Simulation summary

Calculations on Ag4Bi3InS8 [R-3m, no. 166] with r2SCAN + SOC (remark: The undoped crystal's own electrons and holes change the coefficient by 10 μV/K or more up to 10²⁰ per cm³ at 300 K, up to 10²¹ at 600 K and up to 10²¹ at 900 K, and the second set's often at heavier doping and lower temperature too. Those values hang on the overlap, and on giving electrons and holes the same relaxation time. r2SCAN can close a real gap. HSE06 gives these bands a gap of 0.06 eV) yield an intrinsic electrical conductivity divided by the relaxation time at 300 K of 13 ×10¹⁸ per Ω m s, an intrinsic electrical conductivity divided by the relaxation time at 600 K of 15 ×10¹⁸ per Ω m s and an intrinsic electrical conductivity divided by the relaxation time at 900 K of 19 ×10¹⁸ per Ω m s. With DFT-HSE06, we obtain for the (F_O–V_O) defect complex in HfSiO4 [I41/amd, no. 141] (remark: shallow levels aren't counted) a highest charge state in which the defect is stable of 3 e and a lowest stable charge state of -3 e.